DFT results

| Crystal | Space group | Functional | Remark | Result |
|---|---|---|---|---|
| Sr2Mg2Pd | C2/c | r2SCAN meta-GGA | metallic, and in good metals electrons carry most of the heat | B/G 2.44; P-wave velocity V$_{P}$ 3.53 km s⁻¹; S-wave velocity V$_{S}$ 1.82 km s⁻¹; mean sound velocity v$_{m}$ 2.04 km s⁻¹; Debye temperature T$_{D}$ 195 K; κ$_{min}$ 0.41 W/m·K |
| ScTi2NiIr2Al3 | Amm2 | r2SCAN meta-GGA | - | ρλ along the worst axis 37.4 ×10⁻¹⁶ Ω m² |